DFT results

CaCl2 (Fm-3m) by GGA-PBEsol → lowest optical phonon frequency at Γ (imaginary shown as negative) 158.8 cm^-1, αV/3 (300 K) 26.29 ppm/K, average Grüneisen parameter at 300 K 2.110, heat capacity Cp at 300 K 74.85 J/(mol K), third-law entropy at 298.15 K 106.05 J/(mol K) [observed: CaCl2 (Pnnm): linear thermal expansion coefficient = 22.3 10⁻⁶/K (300 to 463 K), heat capacity = 72.59 J/(mol K), standard entropy = 108.4 J/(mol K) (298 K)]
Ta2Si (I4/mcm) by PET-OMAD-S (machine-learned potential) → lowest optical phonon frequency at Γ (imaginary shown as negative) 97.11 cm^-1, αV/3 (300 K) 7.870 ppm/K, average Grüneisen parameter at 300 K 1.901, heat capacity Cp at 300 K 68.85 J/(mol K), third-law entropy at 298.15 K 94.41 J/(mol K) [observed: standard entropy = 105.5 J/(mol K) (298 K)]